Computed values

Na2MgSe2 (Ibam, no. 72) by r²SCAN+rVV10 => bulk modulus B0 29 GPa
Ta3Co2In3 (P-62m, no. 189) by DFT-PBEsol => bulk modulus B0 169 GPa
LaSbTe (Pnma) by r²SCAN+rVV10 => bulk modulus B0 56 GPa
lithium tetrafluoroborate (P3121, no. 152) by DFT (r2SCAN) => bulk modulus B0 11 GPa
Sr2Rh3PdAs4 (P-4m2, no. 115) by DFT (r2SCAN) => bulk modulus B0 112 GPa
TaFe4Ir (F-43m, no. 216) by DFT (r2SCAN) => bulk modulus B0 208 GPa
BeB2C2 (Pm, no. 6) by DFT (r2SCAN) => bulk modulus B0 181 GPa
Cs2SnTe4 (P-1, no. 2) by r²SCAN+rVV10 => bulk modulus B0 10 GPa